First-principles data

Within DFT-r2SCAN, YMnGeO5 (space group C2/c, #15) is found to have a density of 5.15 g/cm³, an energy above competing phases of 40 meV/atom and a cohesive energy of 5.76 eV/atom.
Within DFT-r2SCAN, MgIn14TcO24 (space group P1) is found to have a density of 6.83 g/cm³, an energy above competing phases of 13 meV/atom and a cohesive energy of 4.62 eV/atom.
Rb3GdSc2O6 (space group P6322, #182) was studied in DFT-r2SCAN, where its density equals 5.32 g/cm³, its energy above competing phases equals 17 meV/atom and its cohesive energy equals 5.51 eV/atom.
Ba2CuZnMn2F14 (space group C2/c, #15) was studied in r2SCAN+U, where its density equals 4.94 g/cm³.
Pb4La2O11 (space group P21/c) was studied in DFT-r2SCAN, where its density equals 8.67 g/cm³ and its cohesive energy equals 4.75 eV/atom.
Within HSE06+D3, C6H3Cl3 (space group C2/c) is found to have a density of 1.645 g/cm³, a mean distance to the nearest neighbour of 1.315 Å, a lattice constant a of 9.538 Å, a lattice constant b of 11.36 Å, a lattice constant c of 7.213 Å and a β of the conventional cell of 110.4 °.
Within DFT-r2SCAN, Sc2MgGa2 (space group P4/mbm, #127) is found to have a density of 4.24 g/cm³, an energy above competing phases of -8 meV/atom, a cohesive energy of 3.66 eV/atom and a states at Fermi level of 0.60 per eV per atom.
Within DFT-r2SCAN, ZnBe3O4 (space group I-42m, #121) is found to have a density of 4.08 g/cm³, an energy above competing phases of 82 meV/atom and a cohesive energy of 5.57 eV/atom.
BaZn6Pd7F42 (space group R-3, #148) was studied in r2SCAN0, where its density equals 4.92 g/cm³ and its energy above competing phases equals 33 meV/atom.
non-crystalline Y-Ta-Ti-Hf-O (cation ratio Y:Ta:Ti:Hf = 30:26:26:18) was studied in r2SCAN+rVV10 (remark: a learned potential made the glass), where its density equals 6.616 g/cm³, its Young's modulus equals 119 GPa, its mean coordination of the cations equals 6.25, its mean bond length equals 2.112 Å and its formation energy equals -3.49 eV/atom.
Within r2SCAN+U, CaFe3(CO3)4 (space group R3) is found to have a density of 3.50 g/cm³.
Hf2Co3Si4 (space group P-3m1, #164) was studied in DFT-r2SCAN, where its density equals 8.003 g/cm³, its mean distance to the nearest neighbour equals 2.333 Å, its lattice constant a equals 3.862 Å, its lattice constant c equals 10.38 Å and its mean distance from the Co site to its first shell of neighbours equals 2.369 Å.
Within DFT-PBEsol, Sr3Ag11 (space group Immm) is found to have a density of 7.86 g/cm³, an energy above competing phases of 31 meV/atom and a states at Fermi level of 0.32 per eV per atom.
GeSbAsSe5 (space group C2, #5) was studied in r2SCAN+rVV10, where its density equals 5.02 g/cm³, its energy above competing phases equals 22 meV/atom and its cohesive energy equals 3.15 eV/atom.
Rb2KSbF6 (space group Fm-3m, #225) was studied in DFT-r2SCAN, where its density equals 3.60 g/cm³, its energy above competing phases equals 105 meV/atom and its cohesive energy equals 3.76 eV/atom.
Within DFT-r2SCAN, Sc4TaNbCo6 (space group I4/mmm, #139) is found to have a density of 7.331 g/cm³, a mean distance to the nearest neighbour of 2.659 Å, a lattice constant a of 4.391 Å, a lattice constant c of 18.96 Å and a mean distance from the Nb site to its 8 nearest neighbours of 2.620 Å.